boron subphosphide in R-3m, #166 was studied in DFT-PBEsol, where its cell volume V (hexagonal axes) equals 363.7 Å³ and its number of atoms in the cell equals 42.
C2 Fe1 N2 in P42/mnm, #136 was studied in DFT-r2SCAN, where its conventional cell volume equals 116.9 Å³ and its number of formula units Z equals 2.
Cl2 N1 Na4 P1 in P3m1, #156 was studied in DFT-PBE, where its volume of the conventional unit cell equals 171.6 Å³ and its number of atoms in the cell equals 8.
As2 Br2 Mg1 in R-3m, #166 was studied in rev-vdW-DF2, where its unit cell volume (hexagonal axes) equals 399.4 Å³ and its number of formula units Z equals 3.
Within DFT-r2SCAN, antiperovskite Cr3GaN in Pm-3m, #221 is found to have a volume of the conventional unit cell (Z = 1) of 54.76 Å³.
europium(II) orthosilicate in P21/m, #11 was studied in DFT-PBE, where its volume of the conventional unit cell (Z = 2) equals 213.8 Å³.
Within DFT-r2SCAN, Pd2 Si2 Y1 in P4/nmm, #129 is found to have a unit cell volume of 170.8 Å³, a number of formula units Z of 2 and a volume per atom of 17.08 Å³.
B1 zirconium(IV) carbide was studied in DFT-r2SCAN, where its cell volume V (8 atoms) equals 104.7 Å³.